DFT results

| Crystal | Space group | Theory | Result |
|---|---|---|---|
| Ni3Pd3Sn2 | Pmm2 | PBE | unit-cell volume (8 atoms) 121.3 Å³ |
| Ta3Ge2Si4 | Fmm2 | r2SCAN | unit-cell volume (Z = 4) 541.6 Å³ |